Simulation summary

Formula & Symmetry & Case & Functional & Remark & Result & observed \\
\hline
RbPt$_{2}$S$_{3}$ & R-3m, no. 166 & - & r²SCAN & - & C$_{v}$(50 K) 46.8 J/(mol K); C$_{v}$(100 K) 81.6 J/(mol K); C$_{v}$(200 K) 121.2 J/(mol K); C$_{v}$(298 K) 135.6 J/(mol K); C$_{v}$(600 K) 145.8 J/(mol K); C$_{v}$(1000 K) 148.2 J/(mol K) & - \\
NbPtAl$_{2}$ & P4/mmm, no. 123 & - & PBEsol+DMFT & - & electronic heat capacity coefficient 4.772 mJ/(mol K²) & - \\
Au$_{2}$InSb & P-6m2, no. 187 & - & r²SCAN & - & formation energy relative to the convex hull 0.0 meV atom⁻¹; cohesive energy of the solid 3.11 eV atom⁻¹; D(E$_{F}$) 0.32 per eV per atom; unrenormalized Sommerfeld coefficient γ$_{0}$ 3.04 mJ/(mol K²); ρ 11.43 g/cm^3; heat of formation with spin-orbit effects included -0.177 eV atom⁻¹ & - \\
Y$_{6}$Rh$_{2}$Au & Immm, no. 71 & - & r²SCAN & - & formation energy relative to the convex hull 48 meV atom⁻¹; cohesive energy of the solid 4.97 eV atom⁻¹; D(E$_{F}$) 0.94 per eV per atom; unrenormalized Sommerfeld coefficient γ$_{0}$ 20.07 mJ/(mol K²); ρ 6.84 g/cm^3; heat of formation with spin-orbit effects included -0.640 eV atom⁻¹ & - \\
Nb$_{3}$Mo & Fm-3m, no. 225 & - & PBEsol with the coupling to phonons & - & linear specific heat coefficient 16.50 mJ/(mol K²) & Nb0.75Mo0.25 (alloy, bcc, Im-3m): Sommerfeld coefficient 4.52 mJ/(mol K²) \\
La$_{3}$InGe$_{2}$ & Immm, no. 71 & - & r²SCAN & - & formation energy relative to the convex hull 108 meV atom⁻¹; cohesive energy of the solid 4.45 eV atom⁻¹; D(E$_{F}$) 0.71 per eV per atom; unrenormalized Sommerfeld coefficient γ$_{0}$ 10.08 mJ/(mol K²); ρ 6.46 g/cm^3 & - \\
W$_{2}$NiAl$_{3}$ & R-3m, no. 166 & under uniaxial strain of -4.5% in the [0001] direction & PBEsol+DMFT & - & electronic heat capacity coefficient 5.790 mJ/(mol K²) & - \\
amorphous C55H33Si12 at 2.372 g/cm³ & - & - & r2SCAN+rVV10 & a learned potential made the glass; the glass is under strong stress & vibrational entropy at 300 K 0.746 k_B per atom; zero-point energy 200 meV atom⁻¹ & - \\
Ba$_{6}$Ga$_{3}$O & P2$_{1}$, no. 4 & - & r²SCAN & - & formation energy relative to the convex hull 62 meV atom⁻¹; cohesive energy of the solid 3.15 eV atom⁻¹; D(E$_{F}$) 0.30 per eV per atom; unrenormalized Sommerfeld coefficient γ$_{0}$ 7.1 mJ/(mol K²); ρ 4.46 g/cm^3 & - \\
Y$_{2}$Pt$_{5}$Cu$_{2}$Zn & P4/mbm, no. 127 & - & r²SCAN & - & formation energy relative to the convex hull 36 meV atom⁻¹; cohesive energy of the solid 5.43 eV atom⁻¹; D(E$_{F}$) 0.34 per eV per atom; unrenormalized Sommerfeld coefficient γ$_{0}$ 8.0 mJ/(mol K²); ρ 13.52 g/cm^3; heat of formation with spin-orbit effects included -0.809 eV atom⁻¹ & - \\
Tl3Ag2PaSe6 & C2/m & - & r2SCAN+rVV10 & - & formation energy relative to the convex hull 32 meV atom⁻¹; cohesive energy of the solid 3.67 eV atom⁻¹; D(E$_{F}$) 0.46 per eV per atom; unrenormalized Sommerfeld coefficient γ$_{0}$ 13.0 mJ/(mol K²); ρ 8.01 g/cm^3; heat of formation with spin-orbit effects included -0.607 eV atom⁻¹ & - \\
HfTiSe$_{2}$Te$_{2}$ & P3m1, no. 156 & under biaxial strain of -1% in the (0001) plane & PBEsol+DMFT & - & electronic heat capacity coefficient 5.070 mJ/(mol K²) & - \\
ThPb$_{3}$ & Pm-3m, no. 221 & - & r²SCAN & - & C$_{v}$(50 K) 74.0 J/(mol K); C$_{v}$(100 K) 92.0 J/(mol K); C$_{v}$(200 K) 97.6 J/(mol K); C$_{v}$(298 K) 98.8 J/(mol K); C$_{v}$(600 K) 99.6 J/(mol K); C$_{v}$(1000 K) 99.6 J/(mol K) & - \\
L21 Rh$_{2}$CuSn & - & - & r²SCAN & - & C$_{v}$(50 K) 27.6 J/(mol K); C$_{v}$(100 K) 65.6 J/(mol K); C$_{v}$(200 K) 89.2 J/(mol K); C$_{v}$(298 K) 94.8 J/(mol K); C$_{v}$(600 K) 98.4 J/(mol K); C$_{v}$(1000 K) 99.2 J/(mol K) & - \\
ilmenite MgSnO$_{3}$ & - & - & PET-OMAD-S (machine-learned potential) & - & isotropically averaged linear thermal expansion coefficient (TEC) at 300 K 7.778 10⁻⁶/K; macroscopic Grüneisen parameter at 300 K 1.223; constant-pressure heat capacity at 300 K 95.85 J/(mol K); entropy (298.15 K) 84.65 J/(mol K) & - \\
Ni$_{3}$Al with 3/15 substitution of Ni atoms by Pt & - & - & r²SCAN & - & (V$_{compound}$ − V$_{elements}$)/V$_{elements}$ -6.19 %; formation enthalpy -0.517 eV/atom; ΔE vs. competing phases -0.015 eV/atom & - \\
AlB2-type CaSi2 & P6/mmm & - & r²SCAN & - & formation energy relative to the convex hull 94 meV atom⁻¹; cohesive energy of the solid 4.14 eV atom⁻¹; D(E$_{F}$) 0.51 per eV per atom; unrenormalized Sommerfeld coefficient γ$_{0}$ 3.60 mJ/(mol K²); ρ 2.62 g/cm^3 & CaSi2 (R-3m): density 2.5 g/cm³ (298 K) \\
ZrBeCd & Cmcm & - & r²SCAN & - & formation energy relative to the convex hull 7 meV atom⁻¹; cohesive energy of the solid 3.71 eV atom⁻¹; D(E$_{F}$) 0.36 per eV per atom; unrenormalized Sommerfeld coefficient γ$_{0}$ 2.52 mJ/(mol K²); ρ 6.76 g/cm^3 & - \\
IrRuNi$_{2}$Si$_{2}$ & P4mm, no. 99 & - & PBEsol+DMFT & - & electronic heat capacity coefficient 16.674 mJ/(mol K²) & - \\
Rb3BAs2 & C2/c & - & r2SCAN+rVV10 & - & lattice vibrational entropy at 50 K 62.4 J/(mol K); lattice vibrational entropy at 100 K 130.8 J/(mol K); lattice vibrational entropy at 200 K 215.4 J/(mol K); lattice vibrational entropy at 298 K 268.8 J/(mol K); lattice vibrational entropy at 600 K 367.8 J/(mol K); lattice vibrational entropy at 1000 K 442.8 J/(mol K) & - \\
MoPt$_{2}$ & Cmmm, no. 65 & - & PBEsol+DMFT & - & electronic heat capacity coefficient 5.817 mJ/(mol K²) & - \\
TiMoGe$_{2}$Si$_{2}$ & Amm2, no. 38 & under uniaxial strain of -2% in the [001] direction & PBEsol+DMFT & - & electronic heat capacity coefficient 6.078 mJ/(mol K²) & - \\
Sc$_{2}$WCoOs$_{4}$B$_{2}$ & P4/mbm, no. 127 & - & PBEsol, quasi-harmonic to first order, at constant pressure, with the electrons' part, if any & - & heat capacity at constant pressure at 300 K by PBEsol 223 J/(mol K) & - \\
Sc$_{6}$FeRu$_{5}$ & Immm, no. 71 & - & r²SCAN & - & formation energy relative to the convex hull 33 meV atom⁻¹; cohesive energy of the solid 5.51 eV atom⁻¹; D(E$_{F}$) 0.59 per eV per atom; unrenormalized Sommerfeld coefficient γ$_{0}$ 16.7 mJ/(mol K²); ρ 6.99 g/cm^3 & - \\
WIr & P4/mmm, no. 123 & - & r²SCAN & - & formation energy relative to the convex hull 6 meV atom⁻¹; cohesive energy of the solid 7.84 eV atom⁻¹; D(E$_{F}$) 0.40 per eV per atom; unrenormalized Sommerfeld coefficient γ$_{0}$ 1.88 mJ/(mol K²); ρ 20.98 g/cm^3; heat of formation with spin-orbit effects included -0.286 eV atom⁻¹ & - \\
Ca$_{2}$Zn$_{12}$Al$_{5}$ & R-3m, no. 166 & - & r²SCAN & - & formation energy relative to the convex hull 32 meV atom⁻¹; cohesive energy of the solid 2.28 eV atom⁻¹; D(E$_{F}$) 0.23 per eV per atom; unrenormalized Sommerfeld coefficient γ$_{0}$ 10.5 mJ/(mol K²); ρ 5.34 g/cm^3 & - \\
HfNiCu$_{4}$ & F-43m, no. 216 & - & r²SCAN & - & formation energy relative to the convex hull 42 meV atom⁻¹; cohesive energy of the solid 4.59 eV atom⁻¹; D(E$_{F}$) 0.36 per eV per atom; unrenormalized Sommerfeld coefficient γ$_{0}$ 5.04 mJ/(mol K²); ρ 10.64 g/cm^3; heat of formation with spin-orbit effects included -0.159 eV atom⁻¹ & - \\
SrGaAs & Pnma & - & r2SCAN+rVV10 & - & lattice vibrational entropy at 50 K 14.4 J/(mol K); lattice vibrational entropy at 100 K 44.4 J/(mol K); lattice vibrational entropy at 200 K 88.2 J/(mol K); lattice vibrational entropy at 298 K 116.4 J/(mol K); lattice vibrational entropy at 600 K 167.7 J/(mol K); lattice vibrational entropy at 1000 K 205.8 J/(mol K) & - \\
ordered MgTe$_{0.5}$S$_{0.5}$ & I-42d, no. 122 & - & r2SCAN+rVV10 & - & lattice vibrational entropy at 50 K 8.2 J/(mol K); lattice vibrational entropy at 100 K 21.8 J/(mol K); lattice vibrational entropy at 200 K 45.4 J/(mol K); lattice vibrational entropy at 298 K 62.8 J/(mol K); lattice vibrational entropy at 600 K 95.8 J/(mol K); lattice vibrational entropy at 1000 K 121.0 J/(mol K) & - \\
B2 CsI & - & at 2 GPa & LDA & - & isotropically averaged linear thermal expansion coefficient (TEC) at 300 K 23.40 10⁻⁶/K; macroscopic Grüneisen parameter at 300 K 1.792; constant-pressure heat capacity at 300 K 51.28 J/(mol K); entropy (298.15 K) 108.68 J/(mol K) & CsI (B2, Pm-3m) at ambient pressure: standard entropy 123.1 J/(mol K) (298.15 K); CsI (CsCl type, Pm-3m) at ambient pressure: Grüneisen parameter 1.94 (286 K, from expansion, bulk modulus and heat capacity, ultrasonic pulse); CsI (Pm-3m) at ambient pressure: linear thermal expansion coefficient 50 10⁻⁶/K (298 to 323 K), heat capacity 53 J/(mol K) (298 K) \\
Hf$_{3}$In & Pm-3n, no. 223 & - & PET-OMAD-S (machine-learned potential) & - & lowest optical phonon frequency at Γ (imaginary shown as negative) 67.37 cm^-1; isotropically averaged linear thermal expansion coefficient (TEC) at 300 K 11.24 10⁻⁶/K; macroscopic Grüneisen parameter at 300 K 1.838; constant-pressure heat capacity at 300 K 99.44 J/(mol K); entropy (298.15 K) 178.84 J/(mol K) & - \\
SrV2O5 & Pmmn & - & r2SCAN+U & - & lattice vibrational entropy at 50 K 8.8 J/(mol K); lattice vibrational entropy at 100 K 36.0 J/(mol K); lattice vibrational entropy at 200 K 96.8 J/(mol K); lattice vibrational entropy at 298 K 150.4 J/(mol K); lattice vibrational entropy at 600 K 267.2 J/(mol K); lattice vibrational entropy at 1000 K 364.0 J/(mol K) & - \\